Computed values

| Crystal | Symmetry | measured | Method | Isochoric heat capacity (50 K) [J/(mol K)] | Isochoric heat capacity (100 K) [J/(mol K)] | Isochoric heat capacity (200 K) [J/(mol K)] | Isochoric heat capacity (298 K) [J/(mol K)] | Isochoric heat capacity (600 K) [J/(mol K)] | Isochoric heat capacity (1000 K) [J/(mol K)] |
|---|---|---|---|---|---|---|---|---|---|
| lead selenide (PbSe) | Cm | PbSe (Fm-3m): heat capacity = 50.2 J/(mol K) | r2SCAN+rVV10 | 29.8 | 42.4 | 47.8 | 49.0 | 49.6 | 49.8 |
| Cs4SrI6 | R-3c | - | r2SCAN+rVV10 | 212 | 255 | 270 | 272 | 274 | 274 |